Computed values

- CeMg2Si2-type BaPd2As2: r2SCAN color coordinate difference a* − b* -6
- Mg3In2O6 in C2/m: a calculation of effective masses (r2SCAN on HSE06's structure, without spin-orbit coupling) average effective mass of holes 2.51 m_0, electron effective mass for density of states calculations 0.31 m_0, minimum directional electron effective mass 0.28 m_0, effective electron mass mn* in the direction of largest mass 0.33 m_0, splitting between the lowest and next conduction bands at the conduction band minimum 4.41 eV, hole DOS mass 4.31 m_0
- NaLaGeSe4 in P21: r2SCAN calculated minimum direct energy gap 2.05 eV
- AlB2-type MgB2 in P6/mmm, at 10 GPa: LDA lowest optical-branch frequency at the BZ center (negative for an imaginary mode) 386.1 cm-1